Formula, Symmetry, Theory, Remark, Magnetic moment [μB/formula unit]
antimony sulfide, No. 34, DFT-r2SCAN, -, 0.00
Ni2Ta2Ti2B, No. 119, DFT-PBE, -, 0.00
Mn2GeAl, No. 123, DFT-HSE06, other calculations of this phase find no net moment, 6.1
ZnNi4, No. 166, DFT-HSE06, "doubtful: the cells may be in different spin or electronic states, so their differences needn't come from the stated change; other calculations of this phase find no net moment", 3.77
FePt3B2, Fmm2, DFT-PBEsol, another spin order may be lower, 2.45
IrFe2Ti, No. 216, DFT-r2SCAN, -, 5.0
Co3FeMn4V4Ti4, No. 107, DFT-PBEsol, another spin order may be lower, 1.66
Co2Si, P-62m, DFT-r2SCAN, -, 2.03